Calculated properties

1. tetragonal Co2NiPt in P4/mmm: r²SCAN net spin moment 1.25 μB/atom
2. MnZrF6 in R-3: r²SCAN net spin moment 0.62 μB/atom
3. monoclinic Sr2VO(PO4)2 in Cc: r2SCAN+U net spin moment 0.07 μB/atom
4. tetragonal Co3Cu5In16 in P4/mmm: r²SCAN net spin moment 0.00 μB/atom
5. monoclinic CaCuMnSe3 in P21/m: r²SCAN net spin moment 0.68 μB/atom
6. rhombohedral Ta6MnAl6 in R-3m: r²SCAN net spin moment 0.00 μB/atom
7. NbAl12 in Im-3: r²SCAN net spin moment 0.00 μB/atom
8. rhombohedral Fe15ScO24 in R-3: r2SCAN+U net spin moment 0.12 μB/atom
9. orthorhombic Sc3AsS in Pnma: r²SCAN net spin moment 0.00 μB/atom
10. tetragonal Fe8Ni in I4/mmm: r²SCAN net spin moment 2.48 μB/atom
11. (110)-oriented tetragonal CoPt5 surface in P4/mmm, thickness t = 7.7 Å: LDA net spin moment 0.46 μB/atom
12. orthorhombic KCuS2 in Cmcm: r2SCANh net spin moment 0.00 μB/atom